First-principles data

Si2Te (space group Cmcm), at 300 K
functional: r2SCAN+rVV10
cubic anharmonic force as a percentage of the harmonic force at classical thermal displacements: 16
4ph percentage of the scattering rate of heat-carrying modes: 12
percentage of κ_lat carried by phonon coherences: 0.00

Na2CuScF7 (space group Pnma), at 300 K
functional: r2SCAN
cubic anharmonic force as a percentage of the harmonic force at classical thermal displacements: 21
4ph percentage of the scattering rate of heat-carrying modes: 13
percentage of κ_lat carried by phonon coherences: 56

monoclinic CsAs3O8 (space group #15), absolute temperature 600 K
functional: r2SCAN
cubic anharmonic force as a percentage of the harmonic force at classical thermal displacements: 18
4ph percentage of the scattering rate of heat-carrying modes: 21
percentage of κ_lat carried by phonon coherences: 32

La2TeO6 (space group P212121), at 300 K
functional: r2SCAN
cubic anharmonic force as a percentage of the harmonic force at classical thermal displacements: 14
4ph percentage of the scattering rate of heat-carrying modes: 4
percentage of κ_lat carried by phonon coherences: 10

cubic MoO2 (molybdenum dioxide) (space group #225), absolute temperature 300 K
functional: r2SCAN+U
cubic anharmonic force as a percentage of the harmonic force at classical thermal displacements: 11
4ph percentage of the scattering rate of heat-carrying modes: 2
percentage of κ_lat carried by phonon coherences: 1

Sr2Ni(BO3)2 (space group C2/m), at 300 K
functional: r2SCAN+U
cubic anharmonic force as a percentage of the harmonic force at classical thermal displacements: 14
4ph percentage of the scattering rate of heat-carrying modes: 7
percentage of κ_lat carried by phonon coherences: 8

orthorhombic ZnInCrSe4 (space group #74), absolute temperature 300 K
functional: r2SCAN
cubic anharmonic force as a percentage of the harmonic force at classical thermal displacements: 18
4ph percentage of the scattering rate of heat-carrying modes: 7
percentage of κ_lat carried by phonon coherences: 4

tetragonal Na5Ho4Si4O16F (space group #82), absolute temperature 300 K
functional: r2SCAN
cubic anharmonic force as a percentage of the harmonic force at classical thermal displacements: 14
percentage of κ_lat carried by phonon coherences: 29